Computed values

PtTa (P4/mmm)
functional: GGA-PBEsol
entropy at 298.15 K: 75.66 J/(mol K)